Computed values

crystal & symmetry & system & measured & functional & remark & result \\
\hline
cubic IrFe4V & F-43m, cubic & - & - & r²SCAN & - & electronic density of states N(EF) with SO coupling 1.04 per eV per atom; E_coh with spin-orbit coupling 4.99 eV atom⁻¹ \\
orthorhombic GaZnON & Pca21, orthorhombic & Mg incorporated on the Ga sublattice (Mg_Ga), chemical potential limit: equilibrium with host decomposition phases & - & r2SCAN with HSE06 band edges & further charges may be stable & formation energy with the Fermi level at midgap 2.80 eV \\
tetragonal GaAuNb2 & P4/mmm, tetragonal & - & - & r²SCAN & - & unscreened free-carrier plasma energy ħω_p 5.26 eV; minimum unscreened ħω_p over polarizations 4.25 eV; lowest plasmon frequency 14.60 eV; localized surface plasmon resonance quality factor −ε1/ε2 at 633 nm 0.10; solar absorptance αs (opaque) 39 %; daylight transmittance of a 10 nm film 24 % \\
Cs2TiSe4 & C2/m & - & - & r2SCAN + SOC & - & spin-splitting energy ΔE (VB) 0.00 meV; spin-splitting parameter α of the valence band 0.00 eV Å; spin-orbit-induced spin splitting in the conduction band 0.00 meV; conduction-band spin-splitting coefficient α 0.00 eV Å \\
CaZn3(CO3)4 & R32 & holes & - & HSE06 + SOC & - & maximum power factor divided by relaxation time at 300 K 10 ×10¹⁰ W/(m K² s); maximum power factor divided by relaxation time at 600 K 21 ×10¹⁰ W/(m K² s); maximum power factor divided by relaxation time at 900 K 27 ×10¹⁰ W/(m K² s) \\
tetragonal In2CuAgSe4 (101) surface & I-42m, tetragonal & top layer half a plane of Ag, then Se & - & r2SCAN+rVV10 & - & out-of-plane displacement of outer silver atoms (positive away from the slab centre) -1.14 angstrom \\
Rh3Ir2Cu & P4/mmm & - & - & r²SCAN & - & occupation n_4d per Rh atom 8.2; mean energy of the filled rhodium 4d states measured from the Fermi level -3.14 eV; occupation n_5d per Ir atom 7.8; mean energy of the filled iridium 5d states measured from the Fermi level -3.85 eV; occupation n_3d per Cu atom 9.7; mean energy of the filled copper 3d states measured from the Fermi level -2.71 eV \\
rhombohedral AlAg6F12 & R-3, rhombohedral & - & - & r²SCAN & - & root-mean-square displacement of Ag along one axis at 0 K 0.045 angstrom; root-mean-square displacement of Al along one axis at 0 K 0.049 angstrom; root-mean-square displacement of F along one axis at 0 K 0.075 angstrom \\
rhombohedral PtPdH6 & R-3, rhombohedral & - & - & GGA-PBEsol & - & electronic density of states near the Fermi level (within about 0.2 eV) 0.132 states/eV per atom \\
trigonal ordered Mg2Si0.5Ge0.5O4 & P3m1, trigonal & - & - & DD-RSH-CAM & - & theoretical VBM–CBM gap 8.18 eV \\
rhombohedral GaInZnO4 & R3m, rhombohedral & Ag incorporated on the In sublattice (Ag_In) & - & r2SCAN with HSE06 band edges & - & unpaired electron number in the q = +2 state 0.00; unpaired electron number in the q = +1 state 1; unpaired electron number in the q = 0 state 2; unpaired electron number in the q = -1 state 1; unpaired electron number in the q = -2 state 0.00 \\
tin monoxide (001) covered by CaGe2O5(010) & - & - & - & r2SCAN+rVV10 with HSE06 band edges & - & ΔEv (CaGe2O5 relative to SnO) -4.52 eV; ΔEc (CaGe2O5 relative to SnO) -0.09 eV \\
tetragonal HoTbO2Br2 & P4mm, tetragonal & - & - & r2SCAN+rVV10 & - & density-of-states mass of conduction electrons 0.61 m_0; CB effective density of states at 300 K 1.2e+19 per cm³; CB1–CB2 separation 0.38 eV; effective mass of holes 1.7 m_0; DOS effective mass m*_DOS (holes) 1.8 m_0; effective DOS Nv (T = 300 K) 6e+19 per cm³ \\
monoclinic ZrO2 & - & Al–Cl complex (Al_Zr–Cl_O) & - & r²SCAN & - & metastable (+3/+2) defect level above the top of the valence band -0.43 eV; metastable (+2/+1) defect level above the top of the valence band -0.19 eV; metastable (+1/0) defect level above the top of the valence band 0.00 eV \\
2H delafossite CuYO2 & - & ε_biax = +1% in the (0001) plane & unstrained CuYO2 (phase not stated): optical gap 3.5 eV & DD-PBE0 & - & theoretical VBM–CBM gap 4.36 eV \\
orthorhombic GaBaF5 & P212121, orthorhombic & n-type conduction & - & HSE06 + SOC & - & Seebeck coefficient S at T = 600 K and doping concentration 1e+18 cm⁻³ -509 uV/K; Seebeck coefficient S at T = 600 K and doping concentration 1e+19 cm⁻³ -313 uV/K; Seebeck coefficient S at T = 600 K and doping concentration 1e+20 cm⁻³ -136 uV/K \\
orthorhombic Co2Zr3 & Immm, orthorhombic & - & - & r²SCAN & - & worst-axis resistivity scaling figure of merit ρ0 × λ 14.5 ×10⁻¹⁶ Ω m² \\
TiSn(PO4)2 & P21/m & - & - & HSE & - & theoretical minimum vertical gap between the valence and conduction bands 3.16 eV; theoretical Eg (with SOC) 3.07 eV; theoretical direct band gap with SOC 3.15 eV \\
tetragonal LaSrPTe & P4/nmm, tetragonal & - & - & HSE06+D3 & - & volume per atom 30.4 Å³/atom \\
monoclinic CoYB5O10 & P21/c, monoclinic & - & - & r2SCAN+U & - & C44 76.0 GPa; C55 76.3 GPa; C66 66.5 GPa; C15 44.6 GPa; C25 10.1 GPa; C35 -10.4 GPa \\
orthorhombic Re2MgN4 & Cmm2, orthorhombic & - & - & r²SCAN & - & crystallographic density Dx 9.88 g/cm^3; E_coh 5.67 eV atom⁻¹ \\
rhombohedral RbSbTe2 & R-3m, rhombohedral & - & - & GGA-PBEsol & - & shear modulus (VRH average) 15.79 GPa; Hill-averaged Young's modulus 39.98 GPa; elastic constant C11 51.33 GPa; elastic constant C12 13.48 GPa; elastic constant C13 19.70 GPa \\
rhombohedral PtZnF6 & R-3, rhombohedral & - & - & r²SCAN & - & modulus of rigidity 27 GPa; modulus of elasticity 67 GPa \\
Au4In3Sb3 & P3m1 & +1% biaxial strain in the (0001) plane & - & GGA-PBEsol & - & electronic density of states near the Fermi level (within about 0.2 eV) 0.370 states/eV per atom; strain-induced change in total energy 1.376 meV/atom; average in-plane stress (tensile positive) 0.977 GPa \\
hexagonal SnCoZr & P-62m, hexagonal & - & - & r²SCAN & - & electronic density of states at the Fermi level N(EF) 0.22 per eV per atom \\
TlAuNpTe3 & P21/m & - & - & r2SCAN+rVV10 & - & net spin moment 0.54 μB/atom \\
tetragonal InZn3Zr4 & P4/mmm, tetragonal & - & - & r²SCAN & - & C11 135 GPa; C12 87.4 GPa; C13 103 GPa; C33 124 GPa; C44 72.9 GPa; C66 66.2 GPa \\
orthorhombic YInSc2N4 & Cmmm, orthorhombic & - & - & r²SCAN & - & formation energy per atom -1.54 eV atom⁻¹ \\
tetragonal AlNi7Ge2 & I4/mmm, tetragonal & - & - & GGA-PBEsol & - & formation energy per atom -0.30 eV atom⁻¹ \\
rhombohedral Pu2NaBr6 & R3, rhombohedral & - & - & r2SCAN+U & - & formation energy per atom -1.92 eV atom⁻¹ \\
monoclinic SnCrCsF6 & Cm, monoclinic & - & - & r2SCAN+U & - & magnitude of the Cr spin magnetic moment with spin-orbit coupling 2.34 μB; spin contribution to the total magnetic moment with SOC 3.00 μB per formula unit \\
Y3Pd2 & R-3 & neutral H interstitial, 30-atom cell & - & r2SCAN+D3(BJ)-ATM & - & electronic density of states near the Fermi level (within about 0.4 eV) 0.892 states/eV per atom \\